Computed values

We ran PBEsol+DMFT on C12H12I4CuN2 in P-1 and found that its largest local d moment surviving at long times in the paramagnet is 0.014 Bohr magnetons, its largest equal-time local magnetic moment of any d shell is 0.270 Bohr magnetons and its quasiparticle mass enhancement is 1.001.
We ran PBEsol+DMFT on tetragonal Pd9MnTa2 in P4/mmm and found that its largest local d moment surviving at long times in the paramagnet is 4.126 Bohr magnetons and its largest equal-time local magnetic moment of any d shell is 4.189 Bohr magnetons.
When monoclinic Mn3MgSeSTe2 in Cm (using the MgCd3SeSTe2 cell parameters) is calculated with PBEsol+DMFT, the largest local d moment surviving at long times in the paramagnet is 4.849 Bohr magnetons and the largest equal-time local magnetic moment of any d shell is 4.864 Bohr magnetons.
When orthorhombic Mn5Si in Cmmm (at p = 4 GPa) is calculated with PBEsol+DMFT, the largest local d moment surviving at long times in the paramagnet is 2.299 Bohr magnetons and the largest equal-time local magnetic moment of any d shell is 2.776 Bohr magnetons.